Computed values

* Na2SrTe4Th in P2/m, monoclinic: r2SCAN+rVV10 dNN(Th–Te) 3.11 Å, dNN(Na–Te) 3.17 Å, dNN(Sr–Te) 3.28 Å